crystal & symmetry & method & remark & net magnetization [μB per atom] \\
\hline
La2CrTaN5 & P21 & r2SCAN & - & 0.0 \\
Cr2La2BaO7 & I4/mmm, no. 139 & r2SCAN+U & - & 0.0 \\
FeMnN & P31m, no. 157 & LDA & the magnetic order is undecided & 0.5 \\
tetragonal Mn2B & - & MS2 & in its own antiferromagnetic order & 0.0 \\